Computed values

At the r2SCAN+rVV10 with HSE06 band edges level, Se substituting for Br in Ta3SBr7 (Cm, No. 8) (crystallographic site 4b, atomic coordinates (0.18, 0.25, 0.27)) shows a full width at half maximum of the emission band at 300 K for hole capture at charge -1 of 0.25 eV.

According to r2SCAN with HSE06 band edges, vanadium substituting for In in Ra2In2O5 (Ima2, No. 46) (crystallographic site 4b, atomic coordinates (0.25, 0.56, 0.02)) (remark: further charges may be stable) has a full width at half maximum of the emission band at 300 K for hole capture at charge +1 of 0.64 eV.